According to r²SCAN+rVV10, amorphous Ge35Se65 (remark: a learned potential made the glass) has a mass density ρ_m of 4.230 g/cm³, a Young's modulus E of 16.107 GPa, an average CN of 2.690, an average bond distance of 2.385 angstrom and a ΔE_form of -0.199 eV per atom.

At the r2SCAN level, ReIr2 (I41/amd) shows a mass per unit volume of 22.06 g/cm³, a formation energy ΔE_cp relative to the most competing phases of 87 meV per atom, a cohesive energy (E_coh) of 7.43 eV per atom and a total density of states (TDOS) at E_F of 0.69 per eV per atom.

According to r2SCAN, Co4NiIr5 (P2/c) has a mass per unit volume of 16.39 g/cm³, a formation energy ΔE_cp relative to the most competing phases of 48 meV per atom, a cohesive energy (E_coh) of 5.88 eV per atom and a total density of states (TDOS) at E_F of 0.85 per eV per atom.

According to a learned potential, Si0.72Mg0.28O1.72 glass has a ρ_mass of 2.374 g/cm³, an atomic number density ρ_0 of 71.279 atoms/nm³ and a cation coordination number (average) of 4.155.

At the r2SCAN level, Nb6MoRu (Pmmm) shows a mass per unit volume of 9.182 g/cm³ and an average nearest-neighbor distance ⟨d_NN⟩ of 2.794 angstrom.

At the r²SCAN+rVV10 level, TaFeRuAl (F-43m) shows a mass per unit volume of 11.17 g/cm³ and a cohesive energy (E_coh) of 6.45 eV per atom.

According to r2SCAN, NpAu2Si2 (I4/mmm) has a mass per unit volume of 12.1 g/cm³.

According to a learned potential, amorphous 76.6SiO2·14.3La2O3·9.1TiO2 has a ρ_mass of 3.368 g/cm³, an atomic number density ρ_0 of 66.714 atoms/nm³ and a cation coordination number (average) of 4.788.

At the r²SCAN+rVV10 level, Hf0.55La0.36Si0.09O1.82 glass (remark: a learned potential made the glass) shows a mass density ρ_m of 7.597 g/cm³, a Young's modulus E of 108.038 GPa, an avg. CN of cations of 6.368, an average bond distance of 2.244 angstrom and a ΔE_form of -3.700 eV per atom.

At the r2SCAN level, ScZrAs2 (I4_1/amd) shows a mass per unit volume of 5.84 g/cm³, a formation energy ΔE_cp relative to the most competing phases of 12 meV per atom, a cohesive energy (E_coh) of 5.32 eV per atom and a total density of states (TDOS) at E_F of 0.40 per eV per atom.

At the r2SCAN level, Cs2La2ZnCdS6 (Amm2) shows a mass per unit volume of 4.100 g/cm³, an average nearest-neighbor distance ⟨d_NN⟩ of 2.704 angstrom, an a-axis lattice constant of 11.22 angstrom, a b-axis lattice constant of 4.267 angstrom, a cell length c of 15.45 angstrom and a mean first-shell distance ⟨R⟩ for the S site of 2.582 angstrom.

At the r²SCAN+D3(BJ) level, HfZr3S8 (Pm) shows a mass per unit volume of 4.282 g/cm³, an average nearest-neighbor distance ⟨d_NN⟩ of 2.553 angstrom, an a-axis lattice constant of 6.343 angstrom, a b-axis lattice constant of 3.664 angstrom, a cell length c of 12.01 angstrom and a β angle of the conventional unit cell of 100.1 deg.

At the PBEsol level, HfTiPd4 (P42/mmc) shows a mass per unit volume of 11.50 g/cm³, an average nearest-neighbor distance ⟨d_NN⟩ of 2.682 angstrom, an a-axis lattice constant of 6.609 angstrom and a cell length c of 8.620 angstrom.

According to r²SCAN+rVV10, Al0.5Si0.3Y0.2O1.65 glass (remark: a learned potential made the glass) has a dens. of 3.28 g/cm³.

According to r2SCAN, CuNi2Te4 (Fd-3m) has a mass per unit volume of 7.28 g/cm³, a formation energy ΔE_cp relative to the most competing phases of 7 meV per atom, a cohesive energy (E_coh) of 3.37 eV per atom and a total density of states (TDOS) at E_F of 0.51 per eV per atom.

According to r2SCAN, Ti5Ge4 (Pnma) has a mass per unit volume of 6.12 g/cm³, a formation energy ΔE_cp relative to the most competing phases of -22 meV per atom, a cohesive energy (E_coh) of 5.06 eV per atom and a total density of states (TDOS) at E_F of 0.52 per eV per atom.